Calculated properties

At the PBEsol level, LiTa11Si24 [C2, #5] shows a unit cell volume of 1027 Å³ and a number of formula units Z of 2.

At the BEEF-vdW level, Pb4SnSSe4 [R3m, #160] shows a unit cell volume (hexagonal axes, 30 atoms) of 896.9 Å³.

At the SevenNet-l3i5 (machine-learned potential) level, GaAlAs2 [P3m1, #156] shows a unit cell volume of 284.5 Å³, a number of formula units Z of 3 and a volume per atom of 23.71 Å³.

According to PBE+D3(BJ), Mo2S3Te [P3m1, #156] has a unit cell volume of 112.6 Å³ and a number of formula units Z of 1.

According to PBEsol, Ca2Au3Al4Si2 [Cmmm, #65] has a unit cell volume (22 atoms) of 424.7 Å³.

According to r2SCAN, VCoIrGa [F-43m, #216] has a unit cell volume of 208.6 Å³ and a number of formula units Z of 4.

At the HSEsol level, Cu2ZnSnS4 [I-4] shows a unit cell volume (Z = 2) of 312.0 Å³ and a volume per atom of 19.50 Å³.

At the r2SCAN level, RaBa3O4 [Pm-3m, #221] shows a unit cell volume of 175.0 Å³, a number of formula units Z of 1 and a volume per atom of 21.88 Å³.

According to r2SCAN, BaNi2Sb2 [I4/mmm, #139] has a unit cell volume of 229.5 Å³ and a number of atoms in the cell of 10.

At the PBEsol level, TiNiCu2Al8 [P422, #89] shows a unit cell volume of 181.1 Å³ and a number of formula units Z of 1.

At the HISS+SOC level, YZrGe [P4/nmm] shows a unit cell volume (6 atoms) of 139.0 Å³ and a volume per atom of 23.16 Å³.

According to r2SCAN+rVV10, Ce2BCN [Cmcm, #63] has a unit cell volume (Z = 4) of 288.8 Å³.